First-principles data

LaScO₃ in P6̄m2
functional: TASK
electron effective mass: 0.56 m_e

KFe2I8 in C2/m
functional: r2SCAN+U+rVV10
electron effective mass: 7.30 m_e

Mg₄HgPbSe₄Te₂ in Cm, -3% biaxial strain in the (010) plane
functional: DFT-LDA
electron effective mass: 0.19 m_e

Mg3La3Cu3As2P4 in Cm
functional: vdW-DF2
remark: doubtful
electron effective mass: 0.54 m_e

Cu₅Zn₄Te₃O₁₈ in C2/c
functional: r2SCAN meta-GGA
electron effective mass: 18.00 m_e

LiYPtSi in F-43m
functional: MS2
electron effective mass: 0.49 m_e

α-B, +1.6% biaxial strain in the (11-20) plane
functional: DFT-LDA
electron effective mass: 0.70 m_e
expt.: unstrained B (β-rhombohedral, R-3m): electron mass = 4.5 m_e

RaMg₂RuH₈ in P4₂/mmc
functional: r2SCAN meta-GGA
electron effective mass: 0.63 m_e